With PET-MAD-S 1.6 (machine-learned potential), we obtain for Mg3ZnTe4 in R-3m a volume of 25.8 Å³/atom.

With r2SCAN, we obtain for TaNb12Pd3 in Pmmm a volume of 17.6 Å³/atom.